Computed values

Ag₄CuPd₄ (space group I4/mmm, no. 139)
functional: r2SCAN meta-GGA
magnitude of e²qQ/h at the Cu site: 7.63 MHz
position of the highest-frequency peak in the copper NQR spectrum: 3.82 MHz
Vzz(Ag): 2.22 ×10²¹ V/m²
asymmetry parameter η of the Ag EFG tensor: 0.93

Sn₂Cu₂La (space group I4/mmm, no. 139)
functional: r2SCAN meta-GGA
magnitude of e²qQ/h at the Cu site: 8.02 MHz
position of the highest-frequency peak in the copper NQR spectrum: 4.01 MHz
Vzz(Sn): 12.0 ×10²¹ V/m²
asymmetry parameter η of the Sn EFG tensor: 0.00

Cu₂Pt₉Mo (space group P4/mmm, no. 123)
functional: r2SCAN meta-GGA
magnitude of e²qQ/h at the Cu site: 3.23 MHz
position of the highest-frequency peak in the copper NQR spectrum: 1.62 MHz

C₁₄H₁₂BrNO₂ (space group Pc, no. 7)
functional: r²SCAN+rVV10
magnitude of e²qQ/h at the Br site: 544 MHz
position of the highest-frequency peak in the bromine NQR spectrum: 272 MHz